We ran PBEsol on Ba2Tl2O5 (Ima2) and found that its reflectance at 589 nm is 21.91 %, its refractive index at 589 nm is 2.613, its extinction coefficient at 589 nm is 0.575, its refractive index at 193 nm is 1.933 and its extinction coefficient at 193 nm is 0.924.
We ran TM on LuMn2B6 (Immm) (remark: doubtful) and found that its reflectance at 589 nm is 53.39 %, its refractive index at 589 nm is 2.632, its extinction coefficient at 589 nm is 3.066, its refractive index at 193 nm is 2.011 and its extinction coefficient at 193 nm is 2.036.
We ran TM on SrTl2P2 (P63/mmc) and found that its reflectance at 589 nm is 45.34 %, its refractive index at 589 nm is 4.243, its extinction coefficient at 589 nm is 1.887, its refractive index at 193 nm is 0.872 and its extinction coefficient at 193 nm is 2.082.